Calculations on interstitial H in Bi2TeO6 (space group P21/c) (in equilibrium with the phases into which the crystal would decompose) with r2SCAN with HSE06 band edges (remark: further charges may be stable) yield a midgap formation energy of 1.08 eV.
Calculations on tetragonal spinel CuMn₂O₄ with r2SCAN+U yield a Cu local moment of -0.45 μB, a Mn local moment of 3.33 μB and an O local moment of -0.06 μB.
Calculations on ordered Y₃CTe₀.₅Se₁.₅ (space group C2/m) with HSE06 yield a computed electronic band gap Eg with SOC included of 0.00 eV.
Calculations on FeRh(110) [Pm3̄m] on a TiS₂(0001) [P3̄m1] substrate with r2SCAN+rVV10 (remark: this method failed a lab check: work of separation) yield a work per unit area to separate the interface into two free surfaces of 1.78 J/m².
Calculations on BiInS3 (space group Pnma) with r2SCAN+rVV10 yield a V/N of 22.7 Å³ per atom.
Calculations on ZrIr₂Ga (space group I4/mmm) (at the lattice parameters of TiIr₂Ga) with LDA yield an average DOS within approximately ±0.2 eV of the Fermi level of 0.225 states/eV per atom and an average Fermi velocity of 8.726 10⁵ m/s.
Calculations on Ti₂IrPd₂PtAl₂ (space group P4̄m2) with r²SCAN yield a CIELAB lightness L* of 70, a redness (a*) of -1, a b* coordinate in CIELAB colour space of 0.00 and a C* value in CIELAB color space of 1.
With r²SCAN, we obtain for YPt₄Ag (space group F4̄3m) an E_f of -0.79 eV/atom.
With r²SCAN, we obtain for TiNb₁₄In (space group P4/mmm) an elastic constant C11 of 237 GPa, an elastic constant C12 of 132 GPa, an elastic constant C13 of 129 GPa, an elastic constant C33 of 236 GPa, an elastic constant C44 of 27.3 GPa and an elastic constant C66 of 41.5 GPa.
Calculations on Ba₃MgNb₂O₉ (space group P3̄m1) with GW (G0W0 from r2SCAN) yield a computed direct gap Eg^dir of 4.89 eV, a spectral weight of the quasiparticle peak at the VBM of 0.75, a quasiparticle weight at the conduction band minimum of 0.80, a computed electronic band gap Eg with SOC included of 4.69 eV and a computed smallest same-k valence-to-conduction gap with SOC of 4.88 eV.
With r²SCAN, we obtain for Mn₄GeS₈ (space group R3̄m) a mean Bader atomic volume of manganese of 9.6 Å3, a mean Bader atomic volume of germanium of 13.6 Å3 and a mean Bader atomic volume of sulfur of 24.5 Å3.
Calculations on Ta3Nb2Fe2 (space group I4/mmm) with r²SCAN yield a tantalum 5d density of states at the Fermi energy per eV per tantalum atom of 0.59, a niobium 4d density of states at the Fermi energy per eV per niobium atom of 0.61 and an iron 3d density of states at the Fermi energy per eV per iron atom of 0.50.
With r²SCAN, we obtain for Pd₃PtZn (space group C2/c) an E_f of -0.28 eV/atom.
With r²SCAN, we obtain for Ag₂Se (space group Pnma) a D_calc of 7.997 g/cm^3, an average nearest-neighbor distance ⟨dNN⟩ of 2.712 Å, an a of 7.163 Å, a lattice parameter b of 4.893 Å, a lattice parameter c of 6.984 Å and a smallest separation between any silver atom and another atom of 2.658 Å. As measured, Ag2Se (P212121) has a density of 8 g/cm³.
Calculations on TlGaSSe (space group C2/m) (-1.5% axial strain in the [100] direction) with rVV10 yield an elastic strain energy of 0.636 meV per atom and a uniaxial stress (tension positive) of -0.510 GPa.
With r2SCAN+U, we obtain for MnCmO₄ (space group I4₁/amd) a V/N of 13.9 Å³ per atom.
With r²SCAN, we obtain for the monoclinic Ni₄B₃(111̄) surface (ISPIN = 1) a surface energy per unit area of 2.13 J/m².
Calculations on MgMn₃TiO₈ (space group C2/m) with r2SCAN+U yield a bulk elastic modulus of 103 GPa.
Calculations on La₂Ru₅Ga₉ (space group I4/mmm) with r²SCAN yield a zz component of the La electric-field-gradient tensor in its principal axis system of 16.5 ×10²¹ V/m², a La quadrupolar asymmetry parameter ηQ of 0.90, a La quadrupolar coupling constant CQ (absolute value) of 82.0 MHz and a highest ν_NQR(La) of 16.1 MHz.
With r²SCAN, we obtain for Al₃AsSb₂ (space group Imm2) a computed band-gap energy of 1.33 eV.
With PBEsol+SOC, we obtain for the Fe₆SiGe₂(101̄0) surface (space group P6̄2m) (5.6 Å thick layer) a surface energy per unit area of 2.09 J/m².
With r²SCAN, we obtain for LaRhPd (space group Imma) a width of the photon-energy range with hyperbolic dispersion of 0.00 eV and an average interband ε₂ between 800 and 2500 nm of 38.
With r2SCAN+rVV10 shifted to the HSE06 gap, we obtain for AgReCl₆ (space group C2/m) a long-wavelength refractive index of 2.65, an ion-clamped dielectric constant of 7.01, a refractive index at 589 nm of 2.32, a zero-frequency electronic birefringence Δn(0) of 0.540, a 589 nm birefringence of 0.634 and an energy at which direct absorption first reaches 1 per micrometre of 1.07 eV.
Calculations on MgVSi₂O₆ (space group C2/c) with r2SCAN+U yield a computed band-gap energy of 2.68 eV.